Computed values

Bi4GeTe7 [P-3m1] by HSE06 with spin-orbit coupling => Eg(HSE06) − Eg(HSE06+SOC) 0.95 eV